Task: estimate the r²SCAN+rVV10 result for CsBOS in R3m.
Answer: lowest zone-centre optical mode frequency 32 cm⁻¹ and highest optical phonon frequency for q → 0 including the nonanalytic term 1284 cm⁻¹

Task: estimate the r²SCAN+rVV10 result for In4HgP4S in R3m.
Answer: lowest zone-centre optical mode frequency 22 cm⁻¹ and highest optical phonon frequency for q → 0 including the nonanalytic term 342 cm⁻¹

Q: What does r²SCAN+rVV10 give for Ga2As2Te5 in P-3m1?
A: The lowest zone-centre optical mode frequency is 17 cm⁻¹ and the highest optical phonon frequency for q → 0 including the nonanalytic term is 289 cm⁻¹.

Task: estimate the r²SCAN+rVV10 result for SiO5S in C2/c.
Answer: lowest zone-centre optical mode frequency 67 cm⁻¹ and highest zone-centre vibrational wavenumber excluding the longitudinal-optical (LO) shift 1230 cm⁻¹

Task: estimate the r²SCAN+rVV10 result for RbB2F7 in P21.
Answer: lowest zone-centre optical mode frequency 37 cm⁻¹ and highest optical phonon frequency for q → 0 including the nonanalytic term 1328 cm⁻¹

Task: estimate the r²SCAN+rVV10 result for ScAgS2 in P-3m1.
Answer: lowest zone-centre optical mode frequency 48 cm⁻¹ and highest optical phonon frequency for q → 0 including the nonanalytic term 381 cm⁻¹

Task: estimate the r²SCAN+rVV10 result for BeBF5 in P21.
Answer: lowest zone-centre optical mode frequency 58 cm⁻¹ and highest optical phonon frequency for q → 0 including the nonanalytic term 1392 cm⁻¹

Task: estimate the r²SCAN+rVV10 result for KNaTl2Cl6 in R3.
Answer: lowest zone-centre optical mode frequency 8 cm⁻¹ and highest optical phonon frequency for q → 0 including the nonanalytic term 281 cm⁻¹